Calculated properties

compound, symmetry, system, functional, remark, result
Ca2MnTa2O8, C2/c, "(110) surface, ending in CaO over O, from the bulk band edges", HSE06, -, surface EA 0.07 eV
triclinic C10H8CoN8O2(100), "P-1, triclinic", "a half-occupied layer of O2H2 termination above a half-occupied layer of H, CNH2 (out of C2N2H2), a half-occupied layer of C, H, CN (out of C2N2H2), a half-occupied layer of H, H, a half-occupied layer of O2H2 and N, from the bulk band edges", r2SCAN+rVV10, -, surface EA 3.85 eV
DyPS4, I41/acd, "(213) surface, ending in S (out of PS) over 2 S, S, 2 S, 2 Dy, P (out of PS) and P3S3, from the bulk band edges", r²SCAN, 4f levels left out, surface EA 4.16 eV
orthorhombic La3BO3N2(100), "Pnma, orthorhombic", "O termination above O and O, from the bulk band edges", HSE06, -, surface EA 2.84 eV
Zn2Sn2SbAs3, C2, "(100) surface, ending in half a plane of As over ZnSn, from the bulk band edges", r2SCAN+rVV10, -, surface EA 4.71 eV
Sr3NiNb2O9, P-3m1, "(01-12) surface, ending in half a plane of O over SrNbO, from the bulk band edges", r2SCAN+U, -, surface EA 2.46 eV
Nd3CuGeS7, P63, "(11-20) surface, ending in half a plane of Cu2Ge2S2 over 2 S, from the bulk band edges", r²SCAN, 4f levels left out, surface EA 3.78 eV
BaCa6O(PO4)4, R-3m, "(01-12) surface, ending in half a plane of BaO over 2 O, from the bulk band edges", HSE06, -, surface EA -0.33 eV
Ge2PtSe2Te2, -, ultrathin sheet, N12-SX, -, EA 4.35 eV
monoclinic Ag2SiS3(010), "Cc, monoclinic", "S termination above SiS, from the bulk band edges", r²SCAN, -, surface EA 3.94 eV
CaMgGe2O6, C2/c, "(110) surface, ending in O over Ca, from the bulk band edges", r²SCAN, -, surface EA 3.08 eV
Rb2Gd4Cu4S9, C2/m, "(20-1) surface, ending in S over S and Cu, from the bulk band edges", r²SCAN, -, surface EA 4.05 eV